Formula & Symmetry & Functional & L* & CIELAB a* & Yellowness (b*) & C* \\
\hline
orthorhombic Ca$_3$Pd$_2$Pt & Cmmm, No. 65 & r²SCAN & 86 & -1 & 15 & 15 \\